Calculated properties

[DFT (r2SCAN)] Pt5RhMg6 (space group Cmmm), [010] axis strained uniaxially by -3%: electronic density of states near the Fermi level (within about 0.4 eV) = 0.252 states/eV per atom, E_strain = 3.560 meV atom⁻¹, uniaxial stress σ (positive in tension) = -2.260 GPa
[r²SCAN+rVV10 shifted to the HSE06 gap] PdPS (palladium phosphide sulfide) (space group Pbcn): long-wavelength refractive index = 3.30, ε_∞ = 10.9, optical constant n at 589 nm = 4.05, double refraction at long wavelengths = 0.639, birefringence at a wavelength of 589 nm = 0.875, direct absorption onset at α = 1 μm⁻¹ = 2.00 eV
[DFT (LDA)] InSbTe3 (space group P3m1): theoretical band-gap energy = 0.00 eV
[DFT (r2SCAN)] Ta3LiO8 (space group P21/c): electron Fröhlich parameter α_e = 3.61, polaron binding energy for electrons = 309 meV, ⟨ħω_LO⟩ = 81 meV